crystal; symmetry; method; remark; result
CsMnSb; P4/nmm; r2SCAN+rVV10; -; cell volume V (6 atoms) 199.0 Å³
monoclinic TlV4O10; C2/m; r2SCAN; -; cell volume V (30 atoms) 405.9 Å³
monoclinic Ba2Cu2(SO4)Se2; C2; r2SCAN; -; cell volume V (Z = 2) 400.8 Å³
cubic Ba2ZrTaO6; Fm-3m; MACE-MPA-0 (machine-learned potential); -; "cell volume V 590.6 Å³; number of formula units Z 4"
orthorhombic Ba2In5As5; Pnma; r2SCAN+rVV10; -; cell volume V (48 atoms) 1360 Å³
Heusler CuRh2Sn; -; rSCAN; -; cell volume V (Z = 4) 235.0 Å³
cubic LiYPdGe; F-43m; r2SCAN; -; "cell volume V (Z = 4) 273.6 Å³; volume per atom 17.10 Å³"
cubic WCoSi; F-43m; SevenNet-l3i5 (machine-learned potential); -; "cell volume V 171.6 Å³; number of formula units Z 4"
hexagonal GeO2; P-62c; HSE06; -; "cell volume V 314.3 Å³; number of atoms in the cell 18"
WC-type ZrS; -; TM; -; cell volume V (Z = 1) 35.23 Å³
tetragonal SnWO5; I4mm; PBEsol; -; "cell volume V 261.6 Å³; number of formula units Z 2"
rhombohedral Rb2MgC2O6; R-3m; PET-OMAD-S+D3(BJ) (machine-learned potential); -; "cell volume V (hexagonal axes) 415.4 Å³; number of atoms in the cell 33"
monoclinic VB2O4; P21/c; r2SCAN+U; -; "cell volume V (14 atoms) 125.3 Å³; volume per atom 8.950 Å³"
trigonal TaReS3Se; P3m1; PBE+D3(BJ); -; cell volume V (Z = 1) 109.4 Å³
orthorhombic AgIn2I3; Pnma; r2SCAN; -; "cell volume V 915.1 Å³; number of atoms in the cell 24"
Sc2GaAl; Pmma; SevenNet-0 (machine-learned potential); doubtful: it relaxed to a cell whose proportions differ from the given one's by over 8%; "cell volume V 153.9 Å³; number of atoms in the cell 8"
tetragonal YZrN2; P4/mmm; vdW-DF-cx; -; "cell volume V 52.11 Å³; number of formula units Z 1"
orthorhombic MgPt4; Imma; r2SCAN; -; "cell volume V 311.4 Å³; number of formula units Z 4; volume per atom 15.57 Å³"
Zn2Ge2PAs3; C2; MACE-MPA-0 (machine-learned potential); -; cell volume V (16 atoms) 362.3 Å³
monoclinic KAlTe2; C2/c; PBEsol; -; "cell volume V 568.3 Å³; number of atoms in the cell 16"
triclinic InGaSb2O8; P-1; r2SCAN+D3(BJ); -; "cell volume V 137.2 Å³; number of formula units Z 1; volume per atom 11.43 Å³"
Hf6ON; R-3; r2SCAN; -; cell volume V (hexagonal axes, Z = 3) 414.0 Å³
orthorhombic Mg5Sb; Cmmm; r2SCAN; -; cell volume V (Z = 2) 270.8 Å³
Bi2MgO6; P42/mnm; r2SCAN+rVV10; -; "cell volume V 226.8 Å³; number of atoms in the cell 18; volume per atom 12.60 Å³"
monoclinic YbPuGe2O7; C2; r2SCAN+U; -; "cell volume V 315.5 Å³; number of formula units Z 2"
tetragonal CdIn2Te4; I4/m; r2SCAN; -; cell volume V (14 atoms) 511.1 Å³
rhombohedral NaICl2; R-3m; LDA; -; "cell volume V (hexagonal axes) 327.0 Å³; number of formula units Z 3"
Sc4GaN5; C2/m; PBE; -; "cell volume V 224.6 Å³; number of formula units Z 2"
AgCu7; P-6m2; GFN1-xTB (tight binding); -; cell volume V (Z = 1) 128.0 Å³
trigonal MgSnCl6; P312; PBEsol; -; cell volume V (8 atoms) 182.8 Å³
tetragonal Zr3Ga; I4/mmm; r2SCAN; -; cell volume V (Z = 2) 166.3 Å³
orthorhombic PdSi; -; PBE; -; "cell volume V (Z = 4) 120.4 Å³; volume per atom 15.05 Å³"